Calculated properties

AlBN2(010) (Cm, no. 8), 6.8 Å thick / HSE06@PBE / calculated minimum vertical band gap: 3.098 eV
zinc-blende ZnS (F-43m), at 4.5 GPa / PBE0@PBE / calculated minimum vertical band gap: 4.414 eV [expt.: ZnS (β, F-43m) at ambient pressure: band gap 3.6 eV (0 K)]
wurtzite magnesium selenide (P6_3mc, no. 186) / GW (G0W0@LDA) / calculated minimum vertical band gap: 3.809 eV [expt.: MgSe (zinc blende, F-43m): band gap 4.05 eV (300 K)]
molybdenum dibromide dioxide (Cc, no. 9), strained +3% in shear between [001] and [010] / DFT (LDA) / calculated minimum vertical band gap: 0.466 eV